First-principles data

We ran PET-OMat-S (machine-learned potential) on rock-salt hafnium(IV) carbide (-0.5% equibiaxial strain in (110)) and found that its energy relative to the unstrained cell is 0.996 meV/atom and its mean in-plane stress, positive in tension is -2.541 GPa.
When rock-salt cerium(III) nitride is calculated with DFT-r2SCAN, the density is 7.81 g/cm³, the energy above competing phases is -167 meV/atom, the cohesive energy is 6.08 eV/atom and the states at Fermi level is 0.88 per eV per atom. In the lab, CeN (Fm-3m) shows a density of 8.09 g/cm³ (cubic, theoretical) and a cohesive energy of 293 kcal/mol (six-coordinate structure).
We ran DFT-HSE06 on Rb2SmScTe4 [R-3m] (remark: 4f levels left out) and found that its calculated band gap is 1.65 eV.
We ran DFT-PBE on HfP2 [P6/mmm] (remark: doubtful: the cell is unstable against strain in DFT) and found that its elastic constant C11 is 105.8 GPa, its elastic constant C12 is 172.2 GPa, its elastic constant C13 is 80.41 GPa, its elastic constant C33 is 203.7 GPa and its elastic constant C44 is 3.82 GPa.
We ran GLLB-SC on CaMg2Sb2 [P-3m1] (at 3 GPa) and found that its mean electron effective mass is 0.33 electron masses.
When BaPb2S3 [Immm] is calculated with G0W0 with spin-orbit coupling, the calculated band gap is 1.79 eV.
When tetragonal Nb-Al compound NbAl [No. 141] is calculated with rev-vdW-DF2, the density of states within about 0.2 eV of the Fermi level is 0.557 states/eV per atom and the mean Fermi velocity is 4.290 10⁵ m/s.
We ran r2SCAN+U+rVV10 on triclinic RbMn(OH)4 [No. 2] and found that its largest atomic moment is 3.38 μB, its magnetisation is 0.00 T and its lead of parallel spins over the best other order is -1.1 meV per magnetic atom.
We ran vdW-DF2 on CdI2-type hafnium(IV) selenide (+1% equibiaxial strain in (0001)) and found that its mean electron effective mass is 0.62 electron masses.
We ran r2SCAN+rVV10 on cubic LiAsF6 (lithium hexafluoroarsenate(V)) [No. 225] and found that its density is 3.15 g/cm³, its energy above competing phases is 27 meV/atom and its cohesive energy is 3.85 eV/atom.
When silicon containing 10^20.63 gallium atoms per cm³ and grown at 900 °C is calculated with VASP (PBEsol), the log10 of the holes per cm³ is 20.63, the log10 of the solubility per cm³ is 19.88 and the supersaturation is 0.323 eV.
We ran r2SCAN+rVV10 on a P atom occupying a Se lattice site (P_{Se}) (2-fold site) in orthorhombic Sb2Se3 (diantimony triselenide) [No. 62] (1 in every 24 substituted) (remark: doubtful: it includes the strain energy of another functional's geometry) and found that its substitution energy is 1.67 eV.
When cubic Bi-In compound BiIn2 [No. 225] is calculated with DFT-PBE, the volume is 34.7 Å³ per atom.
When orthorhombic cesium cerium copper selenide CsCeCuSe3 [No. 63] is calculated with DFT-r2SCAN, the formation energy is -1.51 eV per atom.
When tetragonal Zr-Sn compound Zr7Sn [No. 123] is calculated with DFT-r2SCAN, the phonon-limited resistivity at 300 K along the best direction in r2SCAN is 78.46 μΩ cm, the ratio of the highest to the lowest resistivity by direction in r2SCAN is 1.32, the phonon-limited resistivity at 77 K by Ziman's formula in r2SCAN is 16.15 μΩ cm, the rise of the phonon-limited resistivity with temperature at 300 K in r2SCAN is 0.35 % per K, the Drude lifetime of the electrons at 300 K in r2SCAN is 5.8 fs and the plasma energy in r2SCAN is 3.14 eV.
We ran DFT-r2SCAN on trigonal WSiC2 [No. 156] and found that its lowest optical phonon at the zone centre (negative if imaginary) is 158.8 cm⁻¹.
We ran DFT (LDA) on a nanosheet of orthorhombic SnO (tin(II) oxide) [No. 31] (2 ML) and found that its cleavage energy is 0.32 J/m².
We ran DFT-r2SCAN on hexagonal Sr-Pd-Tl compound SrPd3Tl2 [No. 183] and found that its phonon-limited resistivity at 300 K along the best direction is 3.88 μΩ cm, its ratio of the highest to the lowest resistivity by direction is 7.65, its phonon-limited resistivity at 77 K by Ziman's formula in r2SCAN is 1.98 μΩ cm, its rise of the phonon-limited resistivity with temperature at 300 K in r2SCAN is 0.34 % per K, its Drude lifetime of the electrons at 300 K in r2SCAN is 23.2 fs and its plasma energy in r2SCAN is 4.78 eV.
We ran DFT-r2SCAN on RbMnCrS2 [P42/mmc] and found that its net magnetic moment is 0.00 μB per atom.
We ran DFT (LDA) on hcp scandium [No. 194] and found that its density of states within about 0.2 eV of the Fermi level is 1.881 states/eV per atom and its mean Fermi velocity is 2.450 10⁵ m/s.
When rhombohedral indium aluminum oxide InAlO3 [No. 160] (-1.5% (0001) biaxial strain, out-of-plane dimension fixed) is calculated with rev-vdW-DF2, the energy relative to the unstrained cell is 7.835 meV/atom and the mean in-plane stress, positive in tension is -7.213 GPa.
We ran PBEsol+DMFT at 600 K with a fixed double counting on hexagonal lithium nickel nitride Li2NiN [No. 191] (double counting: fixed, kelvin: 600) and found that its magnetic ions' share of the states at the poorer edge of the gap by DMFT, taken as 0 if there is no gap or a wide band sets it is 0.0 %.
When orthorhombic LiBi3O4Br2 [No. 38] is calculated with r2SCAN+rVV10, the net magnetic moment is 0.00 μB per atom.
When rhombohedral Ba2AsI [No. 166] is calculated with DD-r2SCANH with spin-orbit coupling, the calculated band gap is 2.25 eV.
When orthorhombic ZnCr2S4 (zinc thiochromite) [No. 74] (double counting: following, kelvin: 600) is calculated with PBEsol+DMFT at 600 K, paramagnetic, the gap of the paramagnet by DMFT is 0.6 eV, the paramagnet's largest lasting local moment along one axis by DMFT is 3.1 μB and the largest instantaneous local moment along one axis by DMFT is 3.32 μB.
We ran r2SCAN+rVV10 on orthorhombic cesium bismuth bromide Cs2BiBr5 [No. 62] and found that its lowest optical vibration is -10 cm⁻¹ and its top vibration frequency is 167 cm⁻¹.
We ran mBJ on rhombohedral ZnCS3 [No. 167] and found that its mean electron effective mass is 0.58 electron masses.
We ran PBEsol, quasi-harmonic to first order on tetragonal zirconium beryllium silicide ZrBeSi [No. 109] and found that its mean linear thermal expansion at 300 K by PBEsol is 7.1 10⁻⁶/K, its mean linear thermal expansion from 300 to 1000 K by PBEsol is 8.4 10⁻⁶/K and its mean Grüneisen parameter at 300 K by PBEsol is 1.36.
We ran DFT-PBE on LaGa2Ge2 [P63/mmc] and found that its density is 5.77 g/cm³, its energy above competing phases is 82 meV/atom, its cohesive energy is 3.77 eV/atom and its states at Fermi level is 0.69 per eV per atom.
When hexagonal Pd-Pt compound PdPt2 [No. 194] is calculated with DFT-r2SCAN, the density is 18.12 g/cm³, the energy above competing phases is 26 meV/atom, the cohesive energy is 5.16 eV/atom and the states at Fermi level is 1.78 per eV per atom.
We ran DFT (LDA) on Zr2RuSi [P63/mmc] and found that its density of states within about 0.2 eV of the Fermi level is 0.765 states/eV per atom.
We ran DFT-PBEsol on tetragonal strontium zinc phosphide Sr2ZnP2 [No. 139] and found that its lowest optical phonon at the zone centre (negative if imaginary) is 50.13 cm⁻¹.